Simulation summary

| Compound | Space group | Method | Remark | Excess enthalpy over a mechanical mixture of R3m Hg3ZnS3Te and R3m Hg3ZnSe3Te [meV/atom] |
|---|---|---|---|---|
| monoclinic Hg3ZnSe2STe | Cm | LDA | doubtful: it includes the strain energy of another functional's geometry | 2.228 |